Calculated properties

crystal & symmetry & case & method & result \\
\hline
Ba$_3$SrMg$_2$Si$_4$O$_{14}$ & Cm & at 300 K & DFT (r2SCAN) & frequency below which heat is carried (50%) 52 cm-1; frequency below which heat is carried (90%) 335 cm-1 \\
BaSb$_2$B$_2$O$_7$ & R32 & at 300 K & DFT (r2SCAN) & frequency below which heat is carried (50%) 55 cm-1 \\
Sr4SeS3 & C2/m & at 600 K & r2SCAN+rVV10 & frequency below which heat is carried (50%) 60 cm-1; frequency below which heat is carried (90%) 122 cm-1 \\
calcium platinum oxide (Ca$_2$Pt$_3$O$_8$) & C2/m & at 600 K & DFT (r2SCAN) & frequency below which heat is carried (50%) 63 cm-1; frequency below which heat is carried (90%) 162 cm-1 \\
zinc iron gallium oxide (ZnFeGaO$_4$) & Imma & at 300 K & r2SCAN+U & frequency below which heat is carried (50%) 67 cm-1; frequency below which heat is carried (90%) 152 cm-1 \\
cadmium beryllium sulfide (Cd$_3$BeS$_4$) & I-42m & at 300 K & DFT (r2SCAN) & frequency below which heat is carried (50%) 36 cm-1; frequency below which heat is carried (90%) 79 cm-1 \\
strontium thulium oxide (SrTm$_2$O$_4$) & Pnma & at 300 K & DFT (r2SCAN) & frequency below which heat is carried (50%) 63 cm-1; frequency below which heat is carried (90%) 149 cm-1 \\
Nb2Co7 & Fmmm & at 600 K & DFT (r2SCAN) & frequency below which heat is carried (50%) 92 cm-1; frequency below which heat is carried (90%) 211 cm-1 \\
CsHoZnTe3 & Cmcm & at 300 K & r2SCAN+rVV10 & frequency below which heat is carried (50%) 32 cm-1; frequency below which heat is carried (90%) 80 cm-1 \\
Nd3MnGaS7 & P63 & at 600 K & DFT (r2SCAN) & frequency below which heat is carried (50%) 35 cm-1; frequency below which heat is carried (90%) 77 cm-1 \\
CaSnO$_2$S & P4mm & at 300 K & DFT (r2SCAN) & frequency below which heat is carried (50%) 76 cm-1; frequency below which heat is carried (90%) 236 cm-1 \\
triphylite (lithium iron(II) phosphate) & - & at 300 K & r2SCAN+U & frequency below which heat is carried (50%) 80 cm-1 \\
zinc tantalum oxide (Zn$_3$Ta$_2$O$_8$) & C2/c & at 600 K & DFT (r2SCAN) & frequency below which heat is carried (50%) 39 cm-1; frequency below which heat is carried (90%) 141 cm-1 \\
zircon-type ytterbium(III) phosphate & - & at 600 K & DFT (r2SCAN) & frequency below which heat is carried (50%) 70 cm-1; frequency below which heat is carried (90%) 181 cm-1 \\
Ta2Ni3S8 & Pbam & at 600 K & DFT (r2SCAN) & frequency below which heat is carried (50%) 57 cm-1; frequency below which heat is carried (90%) 149 cm-1 \\
3R-copper(I) gallium oxide & - & at 300 K & DFT (r2SCAN) & frequency below which heat is carried (50%) 67 cm-1; frequency below which heat is carried (90%) 213 cm-1 \\